First-principles data

With r2SCAN + SOC, we obtain for p-type carriers in potassium fluorotitanate (K2TiF6) (P-3m1, #164) (remark: The holes are so heavy that they may hop rather than move in bands, which the calculation assumes) an absolute Seebeck coefficient S(T = 900 K) at doping level N = 1e+18 cm⁻³ of 953 μV K⁻¹, an absolute Seebeck coefficient S(T = 900 K) at doping level N = 1e+19 cm⁻³ of 755 μV K⁻¹, an absolute Seebeck coefficient S(T = 900 K) at doping level N = 1e+20 cm⁻³ of 556 μV K⁻¹ and an absolute Seebeck coefficient S(T = 900 K) at doping level N = 1e+21 cm⁻³ of 358 μV K⁻¹.
Calculations on electron transport in AgF6MgRh (P-31c, #163) with r2SCAN + SOC (remark: The electrons are so heavy that they may hop rather than move in bands, which the calculation assumes) yield an absolute Seebeck coefficient S(T = 900 K) at doping level N = 1e+18 cm⁻³ of -861 μV K⁻¹, an absolute Seebeck coefficient S(T = 900 K) at doping level N = 1e+19 cm⁻³ of -662 μV K⁻¹, an absolute Seebeck coefficient S(T = 900 K) at doping level N = 1e+20 cm⁻³ of -464 μV K⁻¹ and an absolute Seebeck coefficient S(T = 900 K) at doping level N = 1e+21 cm⁻³ of -264 μV K⁻¹.